Q: What does DFT (PBEsol) give for intermetallic Li8Sn (I4/mmm)?
A: The volume of the conventional unit cell is 338.8 Å³ and the number of atoms in the cell is 18.

Task: estimate the PET-MAD-S 1.6 (machine-learned potential) result for Fr3K2AgSbP (R3m).
Answer: volume of the unit cell (hexagonal axes, 24 atoms) 946.1 Å³ and volume per atom 39.42 Å³

Q: What does MACE-MPA-0 (machine-learned potential) give for intermetallic Au4Al5Ga3 (P-43m)?
A: The cell volume V is 226.9 Å³ and the number of formula units Z is 1.

Q: What does DFT (PBE) give for CeOsSi (cerium osmium silicide) (I41md)?
A: The volume of the conventional unit cell is 246.6 Å³ and the number of atoms in the cell is 12.